We ran PET-OMat-S (machine-learned potential) on tetragonal hafnium nickel silicide (HfNi2Si2) (I4/mmm) (cell parameters taken from TiNi2Si2) (remark: without LO-TO splitting) and found that its highest phonon wavenumber at q = 0 (without LO–TO splitting) is 529 cm^-1.
When K2PuZrTe4 (P2/m) is calculated with r2SCAN+rVV10, the maximum spin moment within an atomic sphere is 5.12 μ_B.
We ran r2SCAN+rVV10 on trigonal cesium calcium plutonium bromide (CsCaPuBr6) (P-31c) and found that its net magnetization is 0.6 μB/atom.
When a N substitutional on O in monoclinic Na2BeSiO4 (P21/c) (4e Wyckoff site, (x, y, z) = (0.44, 0.17, 0.93)) is calculated with r2SCAN with HSE06 band edges (remark: further charges may be stable), the PL FWHM (300 K, electron capture, initial charge 0) is 0.87 eV.
We ran r2SCAN+rVV10 on monoclinic Gd(OH)2I (P21/m) and found that its volume per atom is 14 A^3/atom.
We ran r2SCAN on orthorhombic Fe-Ni-Al compound Fe2NiAl (Immm) and found that its calculated VBM–CBM gap is 0.0 eV.
When monoclinic potassium cerium actinium oxide (K3CeAc2O6) (C2/m) is calculated with r2SCAN+U shifted to the HSE06 gap, the refractive index at 589 nm normal to the ab plane is 1.79, the n_a(589 nm) is 1.88 and the refractive index for 589 nm light polarised parallel to the b-axis is 1.88.
We ran Boltzmann equation in the hybrid HSE06 on calcite-type GaBO3 (R-3c) and found that its off-diagonal share of the lattice thermal conductivity at 300 K in an HSE06 BTE calculation is 2.57 %, its max-to-min anisotropy ratio of the phonon thermal conductivity at 300 K from HSE06 BTE calculations is 1.02, its HSE06 Boltzmann-transport lattice thermal conductivity κ_l along the poorest-conducting direction at 300 K is 15.52 W m⁻¹ K⁻¹, its mean phonon Γ/ω (HSE06, 300 K) is 1.2 % and its average lattice thermal conductivity at 300 K (HSE06) is 15.64 W m⁻¹ K⁻¹.
When orthorhombic strontium copper fluoride (Sr2CuF6) (Pba2) is calculated with r2SCAN, the d_NN(Cu–F) is 1.89 Å and the d_NN(Sr–F) is 2.42 Å.
We ran r2SCAN on CdSb-type ZnAs and found that its F_vib(50 K) is 27 meV per atom, its F_vib(100 K) is 23 meV per atom, its F_vib(200 K) is 1 meV per atom, its F_vib(298 K) is -31 meV per atom, its F_vib(600 K) is -174 meV per atom and its F_vib(1000 K) is -423 meV per atom.
We ran r2SCAN on orthorhombic titanium tantalum carbide (TiTa2C3) (Immm) and found that its optical dielectric constant (real part, 633 nm) is -1.3 and its imaginary dielectric function ε_2(633 nm) is 8.4.
When the (010) surface of La6SiP4 (Cmcm) (ending in 2 La over La) is calculated with r2SCAN+rVV10, the electron work function is 3.1 eV.